Simulation summary

Within PBE, PtNiAs in P4/nmm is found to have a cell volume (6 atoms) of 88.87 Å³. BaGe$_7$P$_{12}$ in R$\bar{3}$ was studied in PBEsol, where its cell volume (hexagonal axes) equals 1271 Å³, its number of atoms in the cell equals 60 and its volume per atom equals 21.19 Å³. Within PET-OMAD-S (machine-learned potential), WGeSi in I4mm is found to have a cell volume (Z = 2) of 84.83 Å³. CaPd$_2$P$_2$ in I4/mmm was studied in MACE-MPA-0 (machine-learned potential), where its cell volume equals 170.3 Å³ and its number of formula units Z equals 2. Within r2SCAN, Hf$_2$Fe$_6$B in Fm$\bar{3}$m is found to have a cell volume (36 atoms) of 445.9 Å³. AlB$_2$P$_3$ in P$\bar{3}$m1 was studied in PBE+D3(BJ), where its cell volume (Z = 2) equals 179.8 Å³. Within r2SCAN, Ca$_4$Ag$_3$In in R$\bar{3}$m is found to have a cell volume (hexagonal axes, Z = 3) of 620.4 Å³ and a volume per atom of 25.85 Å³. 1T-TiSe2 in P-3m1 was studied in PBE+D3(BJ), where its cell volume equals 61.37 Å³ and its number of atoms in the cell equals 3. BaSrOs2O6 in P4/mmm was studied in r2SCAN, where its cell volume equals 127.2 Å³, its number of formula units Z equals 1 and its volume per atom equals 12.72 Å³. Ti$_2$Mn in Cmcm was studied in r2SCAN, where its cell volume (12 atoms) equals 174.6 Å³. Nd$_2$Cu$_4$PdO$_8$ in P4/mmm was studied in r2SCAN, where its cell volume equals 207.0 Å³ and its number of formula units Z equals 1. Within rVV10, C$_5$H$_8$NO$_3$PSe in P2$_1$/c is found to have a cell volume of 807.6 Å³ and a number of atoms in the cell of 76.